{"formula": "NbCoIrZn", "sg": "F-43m", "xc": "r²SCAN", "unscreened plasma energy of free electrons [eV]": 2.68, "lowest plasmon [eV]": 15.77, "sunlight absorbed by an opaque piece [%]": 48, "daylight through a 10 nm film [%]": 17, "mean interband ε2 from 800 to 2500 nm": 25}